L10 MnGa (P4/mmm)
functional: revTPSS
net moment: 1.24 μB/atom